Simulation summary

We ran r²SCAN with HSE06 band edges on interstitial O in NaTa3O8 (Ibam) (in the growth that favours it most) and found that its E_form at the VBM (q = +3) is 0.21 eV, its E_form at the VBM (q = +2) is 0.74 eV, its E_form at the VBM (q = +1) is 1.79 eV, its E_form at the VBM (q = 0) is 2.60 eV, its E_form at the VBM (q = -1) is 6.28 eV and its E_form at the VBM (q = -2) is 8.30 eV.
We ran r²SCAN+rVV10 with HSE06 band edges on Te on Sb's site in Rb2Sb2Se3S (P1) (site 1a at 0.57 0.44 0.99, in the growth that favours it most) and found that its E_form at the VBM (q = +1) is -0.51 eV and its E_form at the VBM (q = -1) is 1.40 eV.